Simulation summary

When Zn4CsP3 (P4/mmm) is calculated with LAK, the volume of the conventional unit cell is 178.2 Å³, the number of atoms in the cell is 8 and the volume per atom is 22.28 Å³. When AlFBrI (R3m) is calculated with rVV10, the volume of the conventional unit cell (hexagonal axes, Z = 3) is 266.5 Å³. When hollandite Ir4KO8 (C2/m) is calculated with r2SCAN, the volume of the unit cell is 325.0 Å³, the number of formula units Z is 2 and the volume per atom is 12.50 Å³. We ran r²SCAN+rVV10 on Po3Se4 (C2/c) and found that its unit cell volume is 808.9 Å³ and its number of atoms in the cell is 28.